Simulation summary

| crystal | space group | system | method | remark | result |
|---|---|---|---|---|---|
| calcium chromite (CaCr₂O₄) | Pnma | temperature: 600 K | r²SCAN+U | - | lattice thermal conductivity (a) 6.4 W/(m K); lattice thermal conductivity (b) 14 W/(m K); lattice thermal conductivity (c) 7.5 W/(m K) |
| Ba₂Cu₂HfS₅ | C2/m | temperature: 300 K | r²SCAN | - | lattice thermal conductivity 2.0 W/(m K); isotopically pure lattice thermal conductivity 2.0 W/(m K); lattice thermal conductivity in 100 nm grains 1.6 W/(m K); lattice thermal diffusivity 1.2 mm²/s; isochoric heat capacity 1.74 MJ/(m³ K); heat capacity weighted anharmonic linewidth percent of frequency 4.3 |
| TbMnO3 | Pnma | at 300 K | r²SCAN+U | - | lattice thermal conductivity 6.0 W/(m K); isotopically pure lattice thermal conductivity 6.0 W/(m K); lattice thermal conductivity in 100 nm grains 4.1 W/(m K); lattice thermal diffusivity 2.1 mm²/s; isochoric heat capacity 2.87 MJ/(m³ K); heat capacity weighted anharmonic linewidth percent of frequency 1.9 |
| PdPt₄S₈ | R3̄m | temperature: 300 K | r²SCAN | metallic, and in good metals electrons carry most of the heat; the lattice part leaves out scattering by electrons, so may be too high | lattice thermal conductivity 2.5 W/(m K); isotopically pure lattice thermal conductivity 2.5 W/(m K); lattice thermal conductivity in 100 nm grains 2.0 W/(m K); lattice thermal diffusivity 1.3 mm²/s; isochoric heat capacity 1.89 MJ/(m³ K); heat capacity weighted anharmonic linewidth percent of frequency 3.4 |